Computed values

When CuMgCrTe3 (No. 156) is calculated with PET-OMat, harmonic, at constant volume, on a structure that the potential relaxed and DFT didn't, the constant-volume heat capacity CV at 298 K (MLIP, harmonic approximation) is 144.0 J/(mol K).
When Ca2IrAu3Ga4 (P-4m2) is calculated with r²SCAN, the ΔE_hull is 40 meV/atom, the atomisation energy per atom is 3.91 eV/atom, the electronic DOS g(EF) is 0.32 per eV per atom, the bare Sommerfeld coefficient is 7.6 mJ/(mol K²), the crystallographic density Dx is 9.81 g cm⁻³ and the formation enthalpy with spin-orbit coupling is -0.633 eV/atom.
When Ca3Mg3In2 (No. 189) is calculated with r²SCAN, the ΔE_hull is 99 meV/atom, the atomisation energy per atom is 2.28 eV/atom, the electronic DOS g(EF) is 0.50 per eV per atom, the bare Sommerfeld coefficient is 9.44 mJ/(mol K²) and the crystallographic density Dx is 2.97 g cm⁻³.
When MnIr3 (No. 194) is calculated with PBEsol+DMFT (remark: not the ground state), the linear specific heat coefficient γ is 19.972 mJ/(mol K²).